Computed values

Task: estimate the VASP (PBEsol) result for RhBe (B2) with Be richness of 0.7.
Answer: share of the leading facets 82.9 %, mean work function 4.17 eV and mean surface stress -0.304 N/m